Simulation summary

Ag2SrGeS2Se2 (space group No. 1) was studied in HSE06, where its cell volume V equals 391.7 Å³ and its number of atoms in the cell equals 16. Sc2NiGe3 (space group Cm) was studied in r2SCAN, where its cell volume V equals 201.0 Å³ and its number of formula units Z equals 2. Within r2SCAN, Ta4WN5 (space group P-6m2) is found to have a cell volume V (Z = 1) of 107.0 Å³. MgAgF3 (space group No. 148) was studied in r²SCAN+rVV10, where its cell volume V (hexagonal axes) equals 394.2 Å³ and its number of atoms in the cell equals 30. BeSc (space group No. 221) was studied in r2SCAN, where its cell volume V equals 32.02 Å³ and its number of atoms in the cell equals 2. Within r²SCAN+rVV10, BaTaSe3 (space group P63/mmc) is found to have a cell volume V (10 atoms) of 261.0 Å³ and a volume per atom of 26.10 Å³. TiSi (space group P63/mmc) was studied in r2SCAN, where its cell volume V (Z = 2) equals 59.36 Å³. RbPb2AsBr2 (space group P-6m2) was studied in PET-OMat-S (machine-learned potential), where its cell volume V (6 atoms) equals 210.0 Å³. Within BLYP, Co4Rh (space group No. 87) is found to have a cell volume V of 123.0 Å³ and a number of formula units Z of 2. InBNP (space group No. 156) was studied in PBE, where its cell volume V (Z = 1) equals 56.31 Å³. SiAsH6F (space group No. 160) was studied in HSE06+D3, where its cell volume V (hexagonal axes, Z = 3) equals 409.2 Å³. RhKSe2 (space group No. 160) was studied in PBEsol, where its cell volume V (hexagonal axes, 12 atoms) equals 269.1 Å³. Within r2SCAN, Ni2Si (space group No. 189) is found to have a cell volume V (Z = 3) of 96.13 Å³. Within r²SCAN+U, CrCo7As16O48 (space group No. 12) is found to have a cell volume V (144 atoms) of 1437 Å³ and a volume per atom of 9.980 Å³. Within optB88-vdW, GaSr3O (space group No. 221) is found to have a cell volume V of 133.8 Å³ and a number of atoms in the cell of 5. Within revTPSS, rock-salt SrS (space group Fm-3m) is found to have a cell volume V (8 atoms) of 221.1 Å³. Ti3Bi2O9 (space group No. 4) was studied in r²SCANh, where its cell volume V equals 341.6 Å³ and its number of atoms in the cell equals 28. WO3 (space group No. 122) was studied in r²SCAN+U, where its cell volume V equals 539.5 Å³ and its number of atoms in the cell equals 32. ScSr4HO5 (space group No. 166) was studied in r2SCAN, where its cell volume V (hexagonal axes, Z = 6) equals 1065 Å³. Zn2HgSeTe2 (space group No. 44) was studied in PBEsol, where its cell volume V equals 337.9 Å³ and its number of formula units Z equals 2. Within r2SCAN, Al3OsY10 (space group No. 194) is found to have a cell volume V of 771.7 Å³ and a number of formula units Z of 2. LiCdPSe4 (space group I-4) was studied in r²SCAN+rVV10, where its cell volume V (Z = 2) equals 369.9 Å³. Within PBEsol, GaKSbH (space group No. 160) is found to have a cell volume V (hexagonal axes) of 299.9 Å³ and a number of atoms in the cell of 12. CdLu2S4 thiospinel was studied in r²SCAN+rVV10, where its cell volume V equals 1337 Å³ and its number of atoms in the cell equals 56.